Calculated properties

Calculations on Co2ScSi2 (I4/mmm) with DFT-PBEsol yield a unit-cell volume (Z = 2) of 132.6 Å³ and a volume per atom of 13.26 Å³.
With DFT-r2SCAN, we obtain for Nb9B2N8 (P-6m2) a unit-cell volume (19 atoms) of 201.8 Å³ and a volume per atom of 10.62 Å³.
Calculations on K2Li2Th3P4 (P3m1) with DFT-r2SCAN yield a unit-cell volume of 306.8 Å³ and a number of atoms in the cell of 11.
With GFN1-xTB (tight binding), we obtain for TiMoS4 (P-6m2) (remark: doubtful: it relaxed to a cell whose proportions differ from the given one's by over 8%) a unit-cell volume (6 atoms) of 105.7 Å³.
Calculations on Al2NP (P3m1) with DFT-PBE yield a unit-cell volume of 61.05 Å³ and a number of formula units Z of 1.
Calculations on BaSrIn6 (Fm-3m) with DFT-PBE yield a unit-cell volume of 966.2 Å³ and a number of atoms in the cell of 32.
With PET-OMat-S (machine-learned potential), we obtain for WMoN2 (Pmm2) a unit-cell volume of 41.06 Å³ and a number of formula units Z of 1.
Calculations on monoclinic CuO (C2/c) with revTPSS yield a unit-cell volume of 84.48 Å³, a number of formula units Z of 4 and a volume per atom of 10.56 Å³.
With HSE06+D3, we obtain for MgAl2Se4 (R-3m) a unit-cell volume (hexagonal axes) of 481.7 Å³ and a number of atoms in the cell of 21.
Calculations on Ba2Ta15O32 (R-3) with MACE-MPA-0 (machine-learned potential) yield a unit-cell volume (hexagonal axes) of 1920 Å³, a number of atoms in the cell of 147 and a volume per atom of 13.06 Å³.
With DFT-PBEsol, we obtain for A15 V3Ge (Pm-3n) a unit-cell volume (Z = 2) of 104.1 Å³.
Calculations on ZrAu2 (I4/mmm) with DFT-r2SCAN yield a unit-cell volume of 112.5 Å³ and a number of formula units Z of 2.
With DFT-r2SCAN, we obtain for SrSiO3 (Pm-3m) a unit-cell volume (5 atoms) of 48.65 Å³.
Calculations on monoclinic InGaO3 (C2/m) with DFT-PBEsol yield a unit-cell volume (20 atoms) of 247.2 Å³ and a volume per atom of 12.36 Å³.
Calculations on Ga2SiSe4 (I222) with r²SCAN+rVV10 yield a unit-cell volume (14 atoms) of 361.2 Å³ and a volume per atom of 25.80 Å³.
With revPBE, we obtain for GaNbC2 (P3m1) a unit-cell volume of 169.8 Å³, a number of atoms in the cell of 12 and a volume per atom of 14.15 Å³.
With DFT-PBEsol, we obtain for In3Al3N5Sb (P3m1) a unit-cell volume of 181.7 Å³ and a number of formula units Z of 1.
Calculations on MgAl2SnAs4 (I-42m) with TM yield a unit-cell volume of 395.8 Å³ and a number of formula units Z of 2.
Calculations on 1T-NbSe2 (P-3m1) with HSE06+D3(BJ) yield a unit-cell volume (Z = 1) of 59.67 Å³.
With DFT-PBEsol, we obtain for NbCo2Cu3Al2 (P3m1) a unit-cell volume (Z = 1) of 104.4 Å³.
With DFT-r2SCAN, we obtain for TiV2BeGe (I4/mmm) a unit-cell volume of 265.2 Å³ and a number of formula units Z of 4.
Calculations on Zr4Co4BiSb3 (P-43m) with DFT-PBEsol yield a unit-cell volume (12 atoms) of 221.7 Å³.
Calculations on Nb36CrSi23 (Pmm2) with DFT-r2SCAN yield a unit-cell volume of 954.6 Å³ and a number of formula units Z of 1.
With DFT (LDA), we obtain for NbRuMo4 (Cmmm) a unit-cell volume of 181.8 Å³, a number of atoms in the cell of 12 and a volume per atom of 15.15 Å³.